ZrTiSbAs (P-6m2, hexagonal) / r²SCAN / elastic constant C11 170 GPa / elastic constant C12 73.0 GPa / elastic constant C13 86.7 GPa / elastic constant C33 182 GPa / elastic constant C44 106 GPa
Zr₂RuPdSb₂ (I-42d, tetragonal) / r²SCAN / n-type DOS effective mass 1.3 m_0 / Nc at 300 K 3.9e+19 per cm³ / energy distance from the lowest conduction band to the next 0.00 eV / mh 0.75 m_0 / valence-band density-of-states effective mass 2.1 m_0 / effective density of states in the valence band at 300 K 7.8e+19 per cm³
Ir₂InGa₂ (P4/mbm, tetragonal) / r²SCAN / reflection dip wavelength λ_dip 630 nm / reflectance at the local minimum of the reflection spectrum 53 %
KSr₂NpBr₈ (P2/m, monoclinic) / r2SCAN+U / atomic volume 38.6 Å³/atom
ScIn2S4 (Imma) / HSE06 / electronic DOS in a window of about ±0.4 eV centered on the Fermi energy 0.348 states/eV per atom
Sc₃GaAlN₅ (R3m, rhombohedral), +3% [0001] uniaxial strain / r²SCAN / lattice parameter a 3.288 Å / c-axis length 42.33 Å / crystal density 3.791 g/cc / mean NN distance 2.017 Å / minimum first-shell coordination distance d_min of N 1.917 Å / maximum first-shell N–neighbour separation r_max 2.163 Å
Y₃ZnIn₃Ge₂ (P-62m, hexagonal) / r²SCAN / density of electronic states at εF 0.36 per eV per atom
NdRuSi (P4/nmm) / r²SCAN / unscreened Drude plasma energy 3.50 eV / minimum Drude plasma frequency over polarization directions 3.27 eV / lowest plasmon energy 7.93 eV / absorptance averaged over the solar spectrum in the opaque limit 50 % / fraction of daylight transmitted by a 10-nm-thick film 26 % / hyperbolic bandwidth 0.00 eV
Cu2ZnSiS4 (Pc), Al on Zn's site / HSE06 / transition level (+/-) above Ev 2.47 eV / transition level (+/-) below Ec 0.58 eV
TiFeCo₂Ir₂Al₂ (P-4m2, tetragonal) / r2SCAN with spin–orbit coupling / MAE density -2.68 MJ/m³ / magneto-crystalline anisotropy energy E_MCA -0.58 meV per magnetic atom / net spin magnetization 0.67 T
BaZnAsF (P4/nmm), electrons / HSE06 with spin–orbit coupling / Seebeck coefficient at 300 K and a carrier concentration of 1e+18 cm⁻³ -371 μV K⁻¹ / Seebeck coefficient at 300 K and a carrier concentration of 1e+19 cm⁻³ -185 μV K⁻¹ / Seebeck coefficient at 300 K and a carrier concentration of 1e+20 cm⁻³ -50 μV K⁻¹
Ca₃Ni₇B₂ (R-3m, rhombohedral) / r²SCAN / Drude plasma energy 2.2 eV / root-mean-square Fermi velocity 0.34 ×10⁶ m/s / N_↑(EF) + N_↓(EF) 0.21 per eV per atom / electron–phonon coupling constant λ 0.12 / λtr 0.12 / λtr-weighted median phonon energy 22 meV